Calculated properties

formula & space group & theory & remark & result \\
\hline
MgZn$_2$O$_3$ & I$\bar{4}$m2 & DFT-PBEsol & - & unit cell volume 142.2 Å³; number of formula units Z 2 \\
Cd3CaO4 & Cmmm & DFT-PBEsol & - & cell volume V 210.2 Å³; number of formula units Z 2 \\
TiPtNi$_2$Ge$_2$ & P4mm & HISS & - & volume of the unit cell (Z = 1) 81.30 Å³; volume per atom 13.55 Å³ \\
Ca$_2$SnTe$_3$ & Immm & DFT-r2SCAN & - & unit-cell volume 394.1 Å³; number of atoms in the cell 12 \\
zinc-blende HgTe & - & PBEsol+D3(BJ) & - & unit-cell volume 266.2 Å³; number of formula units Z 4; volume per atom 33.28 Å³ \\
BaAgGaGe$_2$ & I$\bar{4}$m2 & PET-MAD-S 1.6 (machine-learned potential) & - & cell volume V (Z = 2) 227.8 Å³ \\
BaPb$_3$O$_4$ & Pm & rev-vdW-DF2 & - & conventional cell volume 156.1 Å³; number of formula units Z 1; volume per atom 19.51 Å³ \\
LiCrNbO$_4$ & P4$_3$22 & DFT-PBEsol & - & volume of the conventional unit cell 298.6 Å³; number of atoms in the cell 28 \\
LiSi$_3$BO$_8$ & P1 & DFT-HSE06 & - & unit cell volume 150.8 Å³; number of atoms in the cell 13; volume per atom 11.60 Å³ \\
double perovskite LiSr$_2$ReO$_6$ & I4/m & DFT-r2SCAN & - & cell volume 243.6 Å³; number of formula units Z 2 \\
CaZnAsI & R$\bar{3}$m & HSE06+D3 & - & unit cell volume (hexagonal axes, 24 atoms) 666.7 Å³ \\
In$_6$N$_5$P & Cm & PBEsol+D3 & - & unit cell volume (24 atoms) 406.1 Å³ \\
barium strontium hafnium oxide (BaSrHf2O6) & No. 123 & DFT-PBEsol & - & volume of the unit cell 139.9 Å³; number of formula units Z 1 \\
TaMo$_3$N$_4$ & C2/m & DFT-PBEsol & - & unit cell volume (16 atoms) 159.9 Å³ \\
KRbAl$_2$Si$_2$ & P4mm & MACE-MPA-0 (machine-learned potential) & - & unit cell volume 159.4 Å³; number of atoms in the cell 6; volume per atom 26.57 Å³ \\
Y2CoRhB2N2 & No. 115 & DFT-r2SCAN & - & unit cell volume (8 atoms) 95.20 Å³ \\
inverse spinel Zn2SnO4 & Imma & DFT-r2SCAN & - & unit cell volume 324.3 Å³; number of formula units Z 4 \\
HgPb$_2$SnTe$_4$ & P2/m & DFT-PBEsol & - & unit cell volume 249.0 Å³; number of atoms in the cell 8; volume per atom 31.13 Å³ \\
Mo$_3$Co$_2$Cu$_3$ & R32 & DFT-r2SCAN & doubtful: a missing or small moment may come from starting with too little spin, or none & volume of the unit cell (hexagonal axes, 24 atoms) 312.2 Å³ \\
AlSeBr & Pmn21 & r²SCAN+rVV10 & - & volume of the unit cell (6 atoms) 165.4 Å³ \\
MnCoGa2 & Pnma & DFT-r2SCAN & - & cell volume V (16 atoms) 229.4 Å³ \\
Mg$_3$VS$_4$ & Pm$\bar{3}$m & DFT-r2SCAN & - & cell volume 138.6 Å³; number of atoms in the cell 8 \\
KScHf2O6 & P4/mmm & DFT-PBEsol & - & cell volume V (10 atoms) 130.4 Å³ \\
BePb$_4$S$_5$ & R$\bar{3}$m & MACE-MPA-0 (machine-learned potential) & - & volume of the conventional unit cell (hexagonal axes, Z = 3) 711.0 Å³ \\
TiSn$_2$Pt$_2$Se$_{10}$ & P3m1 & vdW-DF2 & - & conventional cell volume 399.9 Å³; number of atoms in the cell 15 \\
AgAl3 & Pm-3m & PET-OMAD-S (machine-learned potential) & - & volume of the conventional unit cell (4 atoms) 65.36 Å³; volume per atom 16.34 Å³ \\
Y$_8$FeSb$_3$Te$_3$Se & R$\bar{3}$m & DFT-PBEsol & - & unit-cell volume (hexagonal axes, Z = 3) 1311 Å³ \\
In$_5$Sn & Cmmm & DFT-HSE06 & - & cell volume (12 atoms) 321.6 Å³ \\
Bi$_2$Sb$_2$S$_3$Te$_3$ & R$\bar{3}$m & PET-MAD-S 1.6+D3(BJ) (machine-learned potential) & - & unit cell volume (hexagonal axes) 881.1 Å³; number of formula units Z 3 \\
KAgTiF7 & P21 & r²SCAN+U & - & unit-cell volume (Z = 2) 300.0 Å³ \\
CuFeGaO$_4$ & Imma & r²SCAN+U & - & unit cell volume 292.6 Å³; number of formula units Z 4; volume per atom 10.45 Å³ \\
CaNi$_2$Ge$_2$ & I4/mmm & DFT-PBEsol & - & unit cell volume (Z = 2) 161.1 Å³ \\